V4AuSiC2 (P-6m2) was studied in PET-MAD-S 1.6 (machine-learned potential), where its lowest zone-centre optic mode frequency (negative when imaginary) equals 79.26 cm^-1.